DFT (r2SCAN) run on In₄GaB₃Sb₈ (P3m1, #156) finished: cell volume V (Z = 1) = 441.5 Å³
DFT (r2SCAN) run on LaSCl (P2₁/c, #14) finished: unit cell volume (Z = 4) = 348.1 Å³